Crystal & Symmetry & Case & Theory & Remark & Result \\
\hline
tetragonal BaIr2Ga2 & I4/mmm & - & r2SCAN & - & colour parameter L* 76; colour parameter a* -3; color parameter b* 3; CIELAB chroma 4 \\
monoclinic Ni3Pt2Al4 & C2/m & - & r2SCAN & metallic, and in good metals electrons carry most of the heat & B/G ratio 2.83; compressional wave velocity 5.35 km s⁻¹; transverse sound velocity 2.62 km s⁻¹; average speed of sound 2.95 km s⁻¹; θD 375 K; lower limit of lattice thermal conductivity 1.1 W m⁻¹ K⁻¹ \\
ZnO-SiO2-In2O3 glass (molar ratio 78.7:14.9:6.4) & - & - & r²SCAN+rVV10 & a learned potential made the glass & minimum thermal conductivity at 300 K (Cahill-Pohl model) 0.97 W m⁻¹ K⁻¹; high-temperature limit of the Cahill-Pohl minimum thermal conductivity 1.1 W m⁻¹ K⁻¹; longitudinal wave velocity 5.25 km s⁻¹; S-wave velocity 2.63 km s⁻¹ \\
LaCo2Ga9 & P6/mmm & - & r2SCAN & - & mean atoms-in-molecules (AIM) charge on La 1.45 e; mean atoms-in-molecules (AIM) charge on Co -0.66 e; mean atoms-in-molecules (AIM) charge on Ga -0.01 e \\
NaSr3UO6 & R-3c & - & r²SCAN+U & - & conduction-band effective mass 3.90 m₀ \\
indium monosulfide (101) contacted by zirconium (10-11) & - & - & r²SCAN+rVV10 with HSE06 band edges & this method failed a lab check: a barrier's change between two metals on one substrate & electron barrier height 0.61 eV; hole barrier height 1.28 eV \\
triclinic AgV2F12 & P-1 & - & r²SCAN+rVV10 & - & Curie temperature TC 1.3 K; TMF 5.3 K; θCW 5.3 K; spin wave (SW) bandwidth WSW 5.4 meV \\
monoclinic Cs4GeTe6 & P21/c & - & r²SCAN+rVV10 & - & V/N 43.3 A^3/atom \\
tetragonal ZrNi9Sb2 & P4/mmm & - & r2SCAN & - & volume-specific absorption cross-section σ_abs/V of a small sphere in H₂O (400–700 nm) 15 μm²/μm³; volume-specific absorption cross-section σ_abs/V of a small sphere in H₂O (700–1350 nm) 3.3 μm²/μm³ \\
hexagonal TiCo7 & P-6m2 & - & PBEsol+DMFT & - & maximum long-time d-shell magnetic moment in the paramagnetic phase 0.506 Bohr magnetons; largest instantaneous d-shell magnetic moment 1.617 Bohr magnetons; ratio of the quasiparticle effective mass to the band mass 1.733 \\
monoclinic Ag2InS3 & Cc & - & r2SCAN & - & formation energy per atom -0.34 eV atom⁻¹ \\
tetragonal tin(II) oxide & - & F on the O site neighboring K on the Sn site & HSE06 & - & Eb for F_O[+1] + K_Sn[-1] -> (F_O-K_Sn)[0] (energy cost of separating the pair) 0.56 eV \\
hexagonal YMgGa & P63/mmc & - & r2SCAN & - & 450 nm reflectance 59 %; 550 nm reflectance 57 %; 633 nm reflectance 55 %; 650 nm reflectance 55 % \\
monoclinic Ca8NiCu2 & C2/m & - & r²SCAN+rVV10 & - & Fermi-level density of states 0.74 per eV per atom \\
monoclinic HfTi2Zn2Al2 & C2/m & - & WC & - & mean density of states in a window of roughly ±0.4 eV centred on EF 0.756 states/eV per atom \\
orthorhombic BaPt2Si & Pnma & - & r2SCAN & - & 450 nm reflectance 37 %; 550 nm reflectance 47 %; 633 nm reflectance 51 %; 650 nm reflectance 52 % \\